PdTiZr6 (I4/mmm, no. 139) was studied in DFT (r2SCAN), where its 4d orbital population per Zr atom (occupied states) equals 3.1, its centroid of the occupied Zr 4d PDOS (E_F = 0) equals -1.41 eV, its 3d orbital population per Ti atom (occupied states) equals 2.9, its centroid of the occupied Ti 3d PDOS (E_F = 0) equals -1.12 eV, its 4d orbital population per Pd atom (occupied states) equals 9.2 and its centroid of the occupied Pd 4d PDOS (E_F = 0) equals -3.69 eV.

TcKCl3 (C2/c, no. 15) was studied in r2SCAN+rVV10, where its electron DOS mass m_de equals 18 m_0, its effective density of states at the conduction band edge at 300 K equals 1.9e+21 cm⁻³, its energy difference between the first and second conduction bands equals 0.00 eV, its m_h equals 9.6 m_0, its density-of-states mass m_d* for holes equals 11 m_0 and its effective valence band density of states (300 K) equals 9.4e+20 cm⁻³.

Rh6VHf (P4/mmm, no. 123) was studied in DFT (r2SCAN), where its PDOS(E_F) of hafnium 5d orbitals per eV per atom of Hf equals 0.27, its PDOS(E_F) of vanadium 3d orbitals per eV per atom of V equals 0.60 and its PDOS(E_F) of rhodium 4d orbitals per eV per atom of Rh equals 0.54.

Within DFT (r2SCAN), InCu2Sm2 (P4/mbm, no. 127) is found to have a CIELAB lightness L* of 74, a CIELAB a* (+ red, − green) of 0.00, a CIELAB b* (+ yellow, − blue) of 1 and a CIE 1976 a,b chroma of 1.

Within r2SCAN+rVV10, the (112) surface plane of protactinium tetrachloride (I41/amd, no. 141) (outermost layer Cl, subsurface Cl and Pa, from the bulk band edges) is found to have a CBM depth below vacuum of 4.90 eV.

Within DFT (r2SCAN), SnScBa2O6 (Fm-3m, no. 225) is found to have an optical absorption per unit volume of a small spherical particle in water between 400 and 700 nm of 0.66 μm²/μm³ and an optical absorption per unit volume of a small spherical particle in water between 700 and 1350 nm of 7.4 μm²/μm³.

Within DFT (r2SCAN), ruthenium-99 Mössbauer spectra of Ru3Fe (Pmmn, no. 59) is found to have an average Mössbauer isomer shift (IS) referenced to ruthenium metal of 0.03 mm/s.

Within DFT (r2SCAN), YNiCuGa2 (I-4m2) is found to have a real dielectric function ε_1(633 nm) of -4.8 and an imaginary part of the dielectric function at 633 nm of 8.6.

Within DFT (r2SCAN), RhSbTe (P21/c) is found to have a V/N of 23.2 Å^3/atom.

Within DFT (r2SCAN), GaHgRbF6 (P312, no. 149) is found to have a r2SCAN band gap without spin-orbit coupling of 3.78 eV.

calcium hexafluorosilicate (R-3, no. 148) was studied in DFT (r2SCAN), where its elastic constant C11 equals 34.6 GPa, its elastic constant C12 equals -17.3 GPa, its elastic constant C13 equals 12.2 GPa, its elastic constant C33 equals 53.7 GPa, its elastic constant C44 equals 37.9 GPa and its elastic constant C14 equals -19.6 GPa.

NiTaCu2S4 (P-42m, no. 111) was studied in r2SCAN+rVV10, where its theoretical band-gap energy equals 0.00 eV.

Within r2SCAN with the coupling to phonons, Y3C2Cl2 (R-3m, no. 166) (spin-orbit: if heavy) is found to have a Sommerfeld coefficient γ (r2SCAN, SOC-corrected where applicable) of 7.01 mJ/(mol K²).

CH2CoO3 (R-3, no. 148) was studied in r2SCAN+U+rVV10, where its conduction-band effective mass parallel to the ab plane equals 27 m_0 and its electron effective mass m_e* along the c direction equals 37 m_0.

Within DFT (r2SCAN), Cu2Rh2La3Si4 (Immm, no. 71) is found to have a DOS at the Fermi level of 0.54 per eV per atom.

TlNbO8P2 (P21/c, no. 14) was studied in DFT (r2SCAN), where its electric field gradient V_zz at Tl equals -11.2 ×10²¹ V/m², its η of the EFG at Tl equals 0.37, its electric field gradient V_zz at Nb equals -7.34 ×10²¹ V/m², its η of the EFG at Nb equals 0.33, its magnitude of the Nb quadrupole coupling constant equals 56.8 MHz and its highest Nb NQR frequency equals 9.38 MHz.

cesium hexachlorocerate(IV) (P-3m1, no. 164) was studied in r2SCAN+rVV10, where its electric field gradient V_zz at Cs equals -0.98 ×10²¹ V/m², its η of the EFG at Cs equals 0.00, its magnitude of the Cs quadrupole coupling constant equals 0.081 MHz, its highest Cs NQR frequency equals 0.017 MHz, its electric field gradient V_zz at Ce equals 3.14 ×10²¹ V/m² and its η of the EFG at Ce equals 0.00.

Within r2SCAN+rVV10, Sn4PTe2Se (P2/m) is found to have an average partial charge on tin by Bader partitioning of 0.78 e, an average partial charge on phosphorus by Bader partitioning of -0.96 e, an average partial charge on tellurium by Bader partitioning of -0.65 e and an average partial charge on selenium by Bader partitioning of -0.87 e.

Within HSE06+D3(BJ), C12H14N4O6Cd (P-1) (remark: doubtful: it includes the strain energy of another functional's geometry) is found to have a heat of formation of -0.42 eV/atom.

Holes in calcium nitride (C2/m, no. 12) was studied in r2SCAN + spin-orbit coupling, where its thermopower S with 1e+18 carriers/cm³ at 900 K equals 760 μV/K, its thermopower S with 1e+19 carriers/cm³ at 900 K equals 561 μV/K and its thermopower S with 1e+20 carriers/cm³ at 900 K equals 364 μV/K.

Within DFT (r2SCAN), ordered Cs1.5Rb0.5PdTe2 (C2, no. 5) (at 1 GPa) (remark: doubtful) is found to have a mean high-frequency relative permittivity of 6.624 and a zero-frequency electronic refractive index (directional average) of 2.574.

Within r2SCAN+rVV10 with HSE06 band edges, the Sb2Te3 (0001) [R-3m]/CuGaS2 (110) [I-42d] interface is found to have a valence band offset of Sb2Te3 with respect to CuGaS2 of 0.520 eV and a conduction band offset of Sb2Te3 with respect to CuGaS2 of -1.45 eV.

Within r2SCAN+U, CoZrF6 (R-3m) is found to have a minimum zirconium–fluorine bond distance d_min of 2.01 Å and a minimum cobalt–fluorine bond distance d_min of 2.03 Å.

Cu3Sr2O5 (Cmmm, no. 65) was studied in DFT (r2SCAN), where its a-axis thermal pressure coefficient at 300 K equals 4.0 MPa/K, its thermal pressure slope ∂P_th/∂T along b at 300 K equals 3.4 MPa/K and its thermal pressure slope ∂P_th/∂T along c at 300 K equals 3.4 MPa/K.

Within DFT (PBEsol), EuLaPo2 (P4/mmm, no. 123) (+2.25% shear strain between [001] and [100]) is found to have a ⟨d_NN⟩ of 3.269 Å, a shortest bond length from Eu to its first coordination sphere of 3.269 Å and a distance from europium to the furthest atom in its first coordination sphere of 3.271 Å.

Within r2SCAN+U, NpNa3F7 (Cm, no. 8) is found to have a heat of formation of -3.44 eV/atom.

Within DFT (r2SCAN), titanium silicon carbide (P63/mmc, no. 194) is found to have an electric field gradient V_zz at Si of -8.48 ×10²¹ V/m², a η of the EFG at Si of 0.00, an electric field gradient V_zz at C of 0.33 ×10²¹ V/m² and a η of the EFG at C of 0.00.

Within DFT (r2SCAN), Mn4Ti5Mg (P4/mmm, no. 123) is found to have a mean-field critical temperature of 1050 K and a Curie–Weiss θ of 1030 K.

Zr3SSeTe4 (P3m1, no. 156) (+1% biaxial strain in the (0001) plane) was studied in HSE03+SOC, where its theoretical band-gap energy equals 0.00 eV.

Within DFT (r2SCAN), Al2NiHf6 (P-62m, no. 189) is found to have a PDOS(E_F) of hafnium 5d orbitals per eV per atom of Hf of 0.91, a PDOS(E_F) of nickel 3d orbitals per eV per atom of Ni of 0.31 and a PDOS(E_F) of aluminum 3p orbitals per eV per atom of Al of 0.29.

Within DFT (r2SCAN), zinc oxide (R3m, no. 160) is found to have a vibrational Helmholtz free energy at 50 K of 59 meV/atom, a vibrational Helmholtz free energy at 100 K of 57 meV/atom, a vibrational Helmholtz free energy at 200 K of 46 meV/atom, a vibrational Helmholtz free energy at 298 K of 27 meV/atom, a vibrational Helmholtz free energy at 600 K of -68 meV/atom and a vibrational Helmholtz free energy at 1000 K of -251 meV/atom.

Al23Ni6Yb4 (C2/m, no. 12) was studied in DFT (r2SCAN), where its imaginary part of the interband dielectric function at 3 eV equals 21 and its imaginary part of the interband dielectric function at 5 eV equals 7.6.